Computed values

r2SCAN gives MgNi2P [Pnma] a net moment per formula unit of 0.00 μB.

r2SCAN gives NbCo2Ga [Fm-3m] a net moment per formula unit of 2.0 μB.

optB88-vdW predicts that orthorhombic MnCoSi has a net moment per formula unit of 3.20 μB.

LDA gives Ag2MnSn [Fm-3m] (remark: another spin order may be lower) a net moment per formula unit of 4.01 μB.

r2SCAN+rVV10 gives CaSnS2 [P21/c] a net moment per formula unit of 0.00 μB.

LAK predicts that orthorhombic LuFeO3 [Pnma] (remark: in its own antiferromagnetic order) has a net moment per formula unit of 0.00 μB.

r2SCAN predicts that LuTh2Si6 [P6/mmm] has a net moment per formula unit of 0.00 μB.

r2SCAN gives TiPtBe2 [Fm-3m] (remark: the magnetic order is undecided) a net moment per formula unit of 0.17 μB.

r2SCAN+U+rVV10 predicts that NiV2O6 [C2/c] has a net moment per formula unit of 0.00 μB.

r2SCAN gives L12 Ni3Fe [Pm-3m] a net moment per formula unit of 5.28 μB.

r2SCAN gives BaCeN2 [P4/nmm] a net moment per formula unit of 0.00 μB.

PBE predicts that TiAsTe [Immm] has a net moment per formula unit of 0.00 μB.